First-principles data

Y12Ni5Bi intermetallic (Immm, no. 71) / r2SCAN meta-GGA / D(E_F) with spin-orbit interaction: 0.84 per eV per atom
Ti3Rh2Zn intermetallic (P4/mmm, no. 123) / r2SCAN meta-GGA / zz component of the Rh electric-field-gradient tensor in its principal axis system: -4.07 ×10²¹ V/m² / Rh-site field-gradient asymmetry parameter: 0.00 / zz component of the Zn electric-field-gradient tensor in its principal axis system: 0.84 ×10²¹ V/m² / Zn-site field-gradient asymmetry parameter: 0.00 / modulus of the zinc nuclear quadrupole coupling e²Qq/h: 2.48 MHz / highest Zn NQR frequency: 0.745 MHz
barium calcium selenide (Ba2CaSe3) (P-3m1, no. 164) / HSE06 hybrid DFT / calculated band-gap energy: 2.70 eV
FeSbSe (P21/c), at 300 K / r2SCAN meta-GGA / Λ_median of heat-carrying phonons: 91 nm / median speed of heat-carrying phonons: 3.0 km s⁻¹ / κ-weighted median phonon relaxation time: 28 ps
Ba3Mg2Sb4 (C2/m) / HSE06 with spin–orbit coupling / smallest principal value of intrinsic σ/τ at 300 K: 0.39 ×10¹⁸ per Ω m s / smallest principal value of intrinsic σ/τ at 600 K: 0.56 ×10¹⁸ per Ω m s / smallest principal value of intrinsic σ/τ at 900 K: 0.73 ×10¹⁸ per Ω m s
silver selenide (Ag5Se) (Cmmm, no. 65) / r2SCAN meta-GGA / bulk resistivity times mean free path along the axis where the product is largest: 27.2 ×10⁻¹⁶ Ω m²
beryllium tin antimonide (BeSnSb2) (I-42d, no. 122), at 300 K / r2SCAN+rVV10 / cubic anharmonic force as a percentage of the harmonic force at classical thermal displacements: 17 / four-phonon share of heat-carrying phonon scattering in per cent: 8 / coherence contribution to lattice thermal conductivity in percent: 0.00
As2La4O4S5 (P1, no. 1), p-type conduction / r2SCAN with spin–orbit coupling / thermoelectric power (TEP) at 900 K with doping of 1e+18 per cubic centimetre: 732 μV/K / thermoelectric power (TEP) at 900 K with doping of 1e+19 per cubic centimetre: 533 μV/K / thermoelectric power (TEP) at 900 K with doping of 1e+20 per cubic centimetre: 334 μV/K / thermoelectric power (TEP) at 900 K with doping of 1e+21 per cubic centimetre: 128 μV/K